DFT results

1. BaCaTi2O6 (space group Amm2): r²SCAN density 4.81 g/cm^3, E_compound − E_competing phases 30 meV atom⁻¹, E_coh per atom 6.44 eV atom⁻¹
2. Sr2Au2Bi (space group P4/mbm): r2SCAN+rVV10 density 9.24 g/cm^3, E_compound − E_competing phases 79 meV atom⁻¹, E_coh per atom 3.61 eV atom⁻¹, DOS(E_F) 0.42 per eV per atom
3. LiAg3Au3 (space group P6_3/m): r²SCAN density 12.88 g/cm^3, E_compound − E_competing phases 15 meV atom⁻¹, E_coh per atom 3.12 eV atom⁻¹, DOS(E_F) 0.27 per eV per atom
4. amorphous Fe0.7Si0.13B0.17: r²SCAN (remark: a learned potential made the glass) density 6.913 g/cm^3, average coordination number 12.05, mean bond length ⟨d⟩ 2.478 Å, formation energy -0.046 eV atom⁻¹
5. IrPdSi2 (space group Pmc21): r²SCAN density 10.13 g/cm^3, mean nearest-neighbor separation 2.414 Å, lattice constant a 3.479 Å, b lattice parameter 6.112 Å, cell parameter along the c axis 5.473 Å, average Ir-site bond length (10 nearest neighbors) 2.635 Å
6. Rb2SnO2 (space group P212121): r²SCAN density 4.37 g/cm^3, E_compound − E_competing phases -14 meV atom⁻¹, E_coh per atom 3.60 eV atom⁻¹
7. Ca3Zn3Sc2S9 (space group C2/c): r²SCAN density 3.19 g/cm^3, E_compound − E_competing phases 132 meV atom⁻¹, E_coh per atom 4.39 eV atom⁻¹
8. Be3HgTe4 (space group P-43m): HSE density 6.050 g/cm^3, mean nearest-neighbor separation 2.516 Å, lattice constant a 5.873 Å, average Hg-site bond length (4 nearest neighbors) 2.740 Å
9. YAg3F6 (space group R-3c): r²SCAN density 5.43 g/cm^3
10. amorphous W0.64Ta0.36: r²SCAN (remark: a learned potential made the glass) density 17.612 g/cm^3, average coordination number 12.83, mean bond length ⟨d⟩ 2.926 Å, formation energy 0.278 eV atom⁻¹
11. LaGa3N4 (space group I-42m), non-spin-polarized: r²SCAN density 6.24 g/cm^3, E_coh per atom 4.62 eV atom⁻¹
12. V2OS2 (space group I4/mmm): r2SCAN+D4 density 3.67 g/cm^3, E_compound − E_competing phases 165 meV atom⁻¹, DOS(E_F) 0.48 per eV per atom
13. Cu3NiTe2Se2 (space group Cmm2): r²SCAN density 6.215 g/cm^3, mean nearest-neighbor separation 2.400 Å, lattice constant a 7.812 Å, b lattice parameter 8.045 Å, cell parameter along the c axis 5.632 Å, mean interatomic distance between tellurium and its 4 nearest neighbouring atoms 2.545 Å
14. MgLa2CN (space group Cmme), 2 + 2 superlattice: r²SCAN density 5.342 g/cm^3, mean nearest-neighbor separation 2.269 Å, lattice constant a 5.484 Å, b lattice parameter 13.48 Å, cell parameter along the c axis 11.04 Å, mean interatomic distance between nitrogen and its 6 nearest neighbouring atoms 2.591 Å
15. PdTe2 (space group P-3m1): r2SCAN+rVV10 density 8.18 g/cm^3, E_coh per atom 3.50 eV atom⁻¹, DOS(E_F) 0.473 per eV per atom; vs observed: density 8.29 g/cm³ (CdI2 type, polycrystal)
16. Mn3PdC (space group Pm-3m): r²SCAN density 7.41 g/cm^3, E_coh per atom 4.50 eV atom⁻¹, DOS(E_F) 0.409 per eV per atom